Calculated properties

At the DFT (r2SCAN) level, Au3Cd5 (I4/mcm, #140) shows a net magnetic moment of 0.00 μB per formula unit. According to DFT (r2SCAN), NaNpO2(OH)2 (P2_12_12_1, #19) has a total magnetic moment per formula unit of 2.0 μB. At the r2SCAN+rVV10 level, YHfZrO5Cl (P2_1/c, #14) shows a total spin moment per formula unit of 0.00 μB. At the r2SCAN+U+rVV10 level, K2PbMnCl6 (C2/m, #12) shows a net magnetic moment of 0.00 μB/formula unit. According to r2SCAN+rVV10, Ba2ZnP2 (Ibam, #72) has a total magnetic moment per formula unit of 0.00 μB. According to DFT (r2SCAN), Li5ScO4 (P2/m, #10) has a magnetic moment of 0.00 μB per formula unit. At the optB86b-vdW level, Hg3TaS2 (R3m, #160) shows a magnetic moment per formula unit of 0.00 μB. At the DFT-PBE level, Be2Au2Cr3O12 (C2, #5) shows a total spin moment per formula unit of 0.00 μB.